First-principles data

* Mn3Sb5O9I3 in P-1, no. 2: HSE06 calculated lowest direct bandgap 3.27 eV, calculated Eg^SOC 3.13 eV
* C6H12CaO14P2 in P-1, no. 2: HSE06 calculated lowest direct bandgap 4.79 eV, calculated Eg^SOC 4.74 eV